CuLa2Ge3 (Fmmm, #69) / r2SCAN / Ge 4s electron count per atom (filled states): 1.3 / normalized first moment of the occupied Ge 4s projected density of states about EF: -9.06 eV / Ge 4p electron count per atom (filled states): 2.9 / normalized first moment of the occupied Ge 4p projected density of states about EF: -3.02 eV
Ga5Co6Sc (Cmmm, #65) / r2SCAN / Ga 4p electron count per atom (filled states): 2.4 / normalized first moment of the occupied Ga 4p projected density of states about EF: -4.11 eV
C14H6CoKN2O8 (I4_1/a, #88) / r2SCAN+rVV10 / K 3p electron count per atom (filled states): 6.0 / mean energy of the filled potassium 3p states measured from the valence band edge: -11.52 eV / Co 3d electron count per atom (filled states): 7.3 / mean energy of the filled cobalt 3d states measured from the valence band edge: -1.31 eV / C 2p electron count per atom (filled states): 2.5 / mean energy of the filled carbon 2p states measured from the valence band edge: -5.55 eV
Ni2As2O7 (P1, #1) / r2SCAN+U / O 2p electron count per atom (filled states): 5.0 / mean energy of the filled oxygen 2p states measured from the valence band edge: -3.02 eV
C6H20FeN14O8 (P-1, #2) / r2SCAN+rVV10 / Fe 3d electron count per atom (filled states): 6.1 / mean energy of the filled iron 3d states measured from the valence band edge: -3.09 eV / C 2p electron count per atom (filled states): 1.9 / mean energy of the filled carbon 2p states measured from the valence band edge: -7.24 eV / O 2p electron count per atom (filled states): 5.0 / mean energy of the filled oxygen 2p states measured from the valence band edge: -6.52 eV
V2GaO6 (Cm, #8) / r2SCAN+U / Ga 4s electron count per atom (filled states): 0.5 / mean energy of the filled gallium 4s states measured from the valence band edge: -7.69 eV / Ga 4p electron count per atom (filled states): 0.7 / mean energy of the filled gallium 4p states measured from the valence band edge: -5.68 eV / V 3d electron count per atom (filled states): 2.9 / mean energy of the filled vanadium 3d states measured from the valence band edge: -4.82 eV
Bi2ErTl3Se6 (C2/m, #12) / r2SCAN+rVV10 / Bi 6p electron count per atom (filled states): 2.3 / Se 4p electron count per atom (filled states): 4.6 / mean energy of the filled selenium 4p states measured from the valence band edge: -2.41 eV
AgSbS (Pnma) / r2SCAN+rVV10 / Ag 4d electron count per atom (filled states): 9.8 / mean energy of the filled silver 4d states measured from the valence band edge: -4.18 eV / Sb 5s electron count per atom (filled states): 1.7 / mean energy of the filled antimony 5s states measured from the valence band edge: -9.65 eV / Sb 5p electron count per atom (filled states): 3.0 / mean energy of the filled antimony 5p states measured from the valence band edge: -3.91 eV